Calculated properties

Compound  Symmetry  System  Method  Remark  Result
HfRhAl  Pnma  -  r2SCAN  -  average interband contribution to Im(ε) in the 800–2500 nm range 31
tetragonal Ca₂MgNi₃As₄  P4̄m2  -  r2SCAN  -  electric field gradient (EFG) Vzz at calcium nuclei 0.82 ×10²¹ V/m²; Ca quadrupolar asymmetry parameter ηQ 0.19; modulus of the calcium nuclear quadrupole coupling e²Qq/h 0.807 MHz; highest-frequency Ca NQR line 0.172 MHz; electric field gradient (EFG) Vzz at magnesium nuclei -0.02 ×10²¹ V/m²
tetragonal ThOSe  P4/nmm  Nb dopant on a Th site (Nb_Th)  r2SCAN with HSE06 band edges  -  E_ZPL (electron capture, initial charge +1) 1.05 eV; relaxation energy for electron capture in charge state +1 0.74 eV; average phonon energy for electron capture in charge state +1 24 meV; Huang–Rhys factor S (lower bound, electron capture, q = +1) 30.6
NdEr3S6  P21/m  Er on Nd's site  r2SCAN with HSE06 band edges  -  E_ZPL (electron capture, initial charge +2) 1.42 eV
CoCu3  I4/mmm  -  LDA  -  enthalpy of formation 0.17 eV atom⁻¹
Ba8Sb5I  I-4  -  HSE06  -  calculated VBM–CBM gap 1.50 eV
orthorhombic KCuTiSe₂S(011)  Cmcm  -  r2SCAN  -  surface energy σ 0.32 J/m2
SmZn3  Pnma  -  r2SCAN  -  dNN(Zn–Zn) 2.55 angstrom; first-neighbor distance r(Sm–Zn) 3.02 angstrom
Pd12CuAu3  P4/mmm  -  r2SCAN  -  enthalpy of formation -0.06 eV atom⁻¹
orthorhombic Hf₃FeC  Cmcm  -  r2SCAN with spin–orbit coupling  -  μ_orb of Fe (spins ∥ b) 0.043 Bohr magnetons; iron orbital moment m_orb for S ∥ c 0.052 Bohr magnetons
Si  -  substitutional As neighboring a Si vacancy (As_Si–Va_Si)  HSE06  the host may rearrange around v_Si(-2)  pair binding energy for As_Si⁺¹ + Va_Si⁻² -> (As_Si-Va_Si)⁻¹ (positive = bound) 1.57 eV
D019 WCo3  P63/mmc  -2% uniaxial strain along [0001]  BEEF-vdW  doubtful  energy relative to the unstrained structure 7.068 meV atom⁻¹; uniaxial tensile stress (negative in compression) -9.501 GPa
tetragonal MgAs₂  I4₁22  -  AFQMC on cohesion (against r2SCAN+rVV10)  -  ΔE_coh (AFQMC − DFT) -0.14 eV atom⁻¹
SnSe (100) (Pnma)/LaLuO₃ (111) interface  -  -  r2SCAN+rVV10 with HSE06 band edges  -  ΔEv (SnSe relative to LaLuO₃) 2.43 eV; ΔEc (SnSe relative to LaLuO₃) -3.15 eV
Sr2AlGe3  Pnma  -  r2SCAN+rVV10  -  compression modulus 50 GPa
Ag7ZnF12  R-3  (23-52) surface, ending in F (out of Ag3ZnF4) over F, F, Ag2F2, Ag3ZnF3 (out of Ag3ZnF4) and Ag2F2  r2SCAN  -  surface energy σ 0.27 J/m2